Calculated properties

With GGA-PBEsol, we obtain for SrLa2Ag [P4mm] a cell volume per atom of 32.7 Å³ per atom.